At the r²SCAN level, orthorhombic Y6Ru2Al (space group Immm, no. 71) shows a plasma frequency of 1.51 eV, a root mean square (RMS) electron velocity on the Fermi surface of 1.59 ×10⁵ m/s, a bulk resistivity × electron mean free path of 38.0 ×10⁻¹⁶ Ω m², a minimum plasma frequency of 1.45 eV, a max. plasma freq. of 1.62 eV and a ρ_0λ along the best axis of 33.5 ×10⁻¹⁶ Ω m².